First-principles data

r2SCAN+U run on Ag5Cu3F12 (P-62m) finished: field gradient Vzz (Cu) = 25.9 ×10²¹ V/m², field gradient's asymmetry (Cu) = 0.22, quadrupole coupling size (Cu) = 138 MHz, highest NQR line (Cu) = 69.5 MHz
r²SCAN run on rhombohedral Rh3Si7Sr (R-3c) finished: interband ε2 (3 eV) = 20, interband ε2 (5 eV) = 15
r2SCAN+SOC run on CaGe2 (P63mc), electrons (remark: The undoped crystal's own electrons and holes change the coefficient by 10 μV/K or more up to 10²¹ per cm³ at 300 K, up to 10²¹ at 600 K and up to 10²¹ at 900 K, and the second set's often at heavier doping and lower temperature too. Those values hang on the overlap, and on giving electrons and holes the same relaxation time. r2SCAN can close a real gap. HSE06 gives these bands no gap) finished: Seebeck coefficient at 300 K (doping 1e+18 per cm³) = -42 μV/K, Seebeck coefficient at 300 K (doping 1e+19 per cm³) = -42 μV/K, Seebeck coefficient at 300 K (doping 1e+20 per cm³) = -44 μV/K, Seebeck coefficient at 300 K (doping 1e+21 per cm³) = -37 μV/K
GGA-PBEsol run on cubic ordered ScGa0.5Al0.5 (211) surface (Fm-3m) finished: surface energy = 1.45 J/m²
r2SCAN+rVV10 run on BiInS2 (R-3m) finished: volume = 25.4 Å³ per atom
r2SCAN+SOC run on Ta2WMoSe8 (P3m1), I substituting for Se (site 1 of 8), 1 in 24 finished: density of states within about 0.4 eV of the Fermi level = 0.311 states/eV per atom
HSE run on tetragonal AuGeZr4 (101) surface (P4/mcc), film 8.4 angstroms in thickness finished: density of states within about 0.2 eV of the Fermi level = 0.648 states/eV per atom
r²SCAN run on triclinic RbCON4H (P-1) finished: electron density of states mass = 5.1 m_e, effective density of conduction states at 300 K = 2.9e+20 per cm³, distance to the next conduction band = 0.15 eV, hole mass = 14 m_e, hole density of states mass = 15 m_e, effective density of valence states at 300 K = 1.5e+21 per cm³
r²SCAN run on hexagonal Cu3In3Mg2 (P6_3/mcm) finished: wavelength (dip in reflectance) = 620 nm, reflectance (dip in reflectance) = 74 %
r²SCAN run on trigonal Mg2Mn2O9Ta2 (P-3c1) finished: density = 6.56 g/cm³, energy above competing phases = -2 meV/atom, cohesive energy = 6.23 eV/atom
r²SCAN run on HfTaMnFe (P4mm) finished: states at Fermi level with spin-orbit coupling = 0.26 per eV per atom, cohesive energy with spin-orbit coupling = 5.44 eV/atom
r2SCAN+rVV10 run on tetragonal Al2GeSe (112) surface (P-4m2) finished: surface semilocal ionisation energy = 5.13 eV, surface semilocal electron affinity = 4.24 eV
r2SCAN+rVV10 run on Rb4SnSiSe6 (P1) finished: distance to the next valence band = 0.01 eV
r2SCAN+rVV10 with HSE06 band edges run on BaZnF4(010)/IrP3(110) heterostructure finished: valence offset (film less substrate) = -5.61 eV, conduction offset (film less substrate) = 0.858 eV
r²SCAN run on trigonal Al2C3N3Zr8 (P-3m1) finished: absorption of a small sphere in water (400 to 700 nm) = 18 μm²/μm³, absorption of a small sphere in water (700 to 1350 nm) = 5.2 μm²/μm³
HSE run on triclinic Mg2O6ScW (P1) finished: calculated least direct gap = 1.77 eV
GGA-PBEsol run on tetragonal LiN2U (I4_1/amd), boron substituting for nitrogen, substitution level 1/16 finished: substitution energy = 4.04 eV
r²SCAN run on MgAl2GeN4 (I-42m), (111) surface (remark: may be polar) finished: surface energy = 2.65 J/m²
r²SCAN run on monoclinic H5ScSr (C2/c) finished: electron density of states mass = 3.1 m_e, effective density of conduction states at 300 K = 1.4e+20 per cm³, distance to the next conduction band = 1.17 eV, hole mass = 0.97 m_e, hole density of states mass = 0.96 m_e, effective density of valence states at 300 K = 2.3e+19 per cm³
r²SCAN run on tetragonal Au5SnZn4 (P4/mmm) finished: resistivity times mean free path along worst axis = 13.0 ×10⁻¹⁶ Ω m²
HSE run on tetragonal BaMgO2 (P4/nmm) finished: lattice constant a = 3.927 Å, lattice constant c = 7.789 Å, density = 5.353 g/cm³, mean distance to the nearest neighbour = 2.186 Å
r2SCAN+rVV10 run on monoclinic In3S2Se2 (100) surface (C2/m), S-terminated, with In beneath finished: tensile surface stress averaged over directions = 0.7 N/m
PET-OMat-S (machine-learned potential) run on HfZr3Au2 (P4mm) finished: lowest optical phonon at the zone centre (negative if imaginary) = 53.34 cm⁻¹
optPBE-vdW run on orthorhombic ordered Hg0.5Zn0.5S (Pmn2_1) finished: hole mass (harmonic mean over directions) = 0.177 m_e